| compound | space group | functional | result |
|---|---|---|---|
| Pt | - | rSCAN | unit-cell volume (4 atoms) 61.30 Å³ |
| PdCuS$_{2}$ | No. 53 | DFT (PBEsol) | unit-cell volume 143.4 Å³; number of formula units Z 2; volume per atom 17.92 Å³ |